Calculated properties

(10-12) FePtSbO6 surface (P-31c, trigonal), outermost layer 2 O, subsurface 2 O and PtSb / r2SCAN+U / energy of filled surface states above the top of the valence band 0.43 eV / E_CBM − ESS (lowest unoccupied surface state) 0.45 eV / direction-averaged surface stress (tensile positive) 1.5 N/m
ZrTi3 (Cmcm) / HSE06 (remark: doubtful: it includes the strain energy of another functional's geometry) / ΔEf 0.07 eV/atom
ordered Ga0.5Al0.5Se0.5S0.5 (P-3m1, trigonal), 2D sheet, 4 layers / MACE-MPA-0+D3(BJ) (machine-learned potential) / cleavage energy Ecl 0.37 J/m^2
ordered BeGeAs1.5P0.5 (C2, monoclinic), Ni dopant on a Ge site / r2SCAN with HSE06 band edges / 300 K emission peak width (FWHM) for capture of a VBM hole by the -2 charge state 0.19 eV
titanium pyroarsenate (P21/c, monoclinic) / HSE06 / high-frequency dielectric constant 3.43 / refraction index 1.85 / optical birefringence 0.043 / reflectivity below the band gap 0.089 / electronic polarizability αe 14.7 Å³ per formula unit
In3GaP2Sb2 (R3m), +3.6% biaxial strain in the (0001) plane, other dimensions held / SevenNet-0 (machine-learned potential) / total energy per atom referenced to zero strain 20.08 meV per atom / average of the two in-plane principal stresses (tension taken as positive) 2.766 GPa
La2ScIr3Ge4 (P-4m2, tetragonal) / r2SCAN / unsigned quadrupole coupling constant (QCC) of Sc 12.3 MHz / position of the highest-frequency peak in the scandium NQR spectrum 2.64 MHz
ZnV4GaC2 (P-6m2) / r2SCAN / ρ_calc 6.377 g/cm3 / ⟨dNN⟩ 2.177 angstrom / cell length a 2.912 angstrom / lattice parameter c 12.87 angstrom / average distance from the Zn site to its 12 nearest neighbors 2.821 angstrom
Ba2Pd6ZnSi (R-3m) / r2SCAN / V/N 21.2 Å³/atom
P3121 Te(10-10) on Pnma Sn2S3(001) / r2SCAN+rVV10 / work of separation per unit area 0.21 J/m^2 / minimum interfacial distance 3.21 angstrom / dipole-induced potential shift at the interface -0.14 eV
(001) Hf4IrTl surface (P4/mmm, tetragonal) / r2SCAN+rVV10 / work function 4.17 eV
TaMoS3Se (R3m, rhombohedral), Te dopant on a Se site, 1 in 4 / r2SCAN+SOC / N(E) within ~0.4 eV of EF 0.357 states/eV per atom